At the r2SCAN+rVV10 level, LaRhSb2 (No. 129) shows a lanthanum 5d density of states at the Fermi energy per eV per lanthanum atom of 0.64, a lanthanum 4f density of states at the Fermi energy per eV per lanthanum atom of 0.11, a rhodium 4d density of states at the Fermi energy per eV per rhodium atom of 0.78, an antimony 5s density of states at the Fermi energy per eV per antimony atom of 0.035 and an antimony 5p density of states at the Fermi energy per eV per antimony atom of 0.35.

According to r²SCAN, Y3Au2Ga4 (No. 12) has an yttrium 4d density of states at the Fermi energy per eV per yttrium atom of 0.56, a gold 5d density of states at the Fermi energy per eV per gold atom of 0.053, a gallium 4s density of states at the Fermi energy per eV per gallium atom of 0.020 and a gallium 4p density of states at the Fermi energy per eV per gallium atom of 0.17.

At the r²SCAN level, Hf2Pd3Zn (No. 99) shows a hafnium 5d density of states at the Fermi energy per eV per hafnium atom of 0.59, a palladium 4d density of states at the Fermi energy per eV per palladium atom of 0.11 and a zinc 3d density of states at the Fermi energy per eV per zinc atom of 0.007.

At the r²SCAN level, ErOs2 (No. 194) shows an erbium 5d density of states at the Fermi energy per eV per erbium atom of 0.42 and an osmium 5d density of states at the Fermi energy per eV per osmium atom of 1.20.